DFT results

When CoNi2Ga4 (I4/mmm) is calculated with DFT-r2SCAN, the Co 3d PDOS at E_F (states/eV/Co atom) is 0.76, the Ni 3d PDOS at E_F (states/eV/Ni atom) is 0.37, the Ga 4s PDOS at E_F (states/eV/Ga atom) is 0.035 and the Ga 4p PDOS at E_F (states/eV/Ga atom) is 0.24.

We ran DFT-r2SCAN on the (001) Al3O3N surface (Pnma) (outermost layer a half-occupied layer of Al2O4, subsurface Al, from the bulk band edges) and found that its conduction band minimum below the vacuum level is 3.16 eV.